Simulation summary

PET-OMat-S (machine-learned potential) run on MoW2TiSi8 (No. 47) finished: softest optical mode frequency at q = 0 (negative if unstable) = 138.7 cm⁻¹